Computed values

Na3MgHP2O8 in P-1, (101) facet, a half-occupied layer of NaH termination above NaO, from the bulk band edges | HSE06 | surface electron affinity -0.2 eV